DFT-LDA predicts that ordered Ga0.5In0.5P0.5Sb0.5 (I212121, #24) has a volume of 26 Å³ per atom.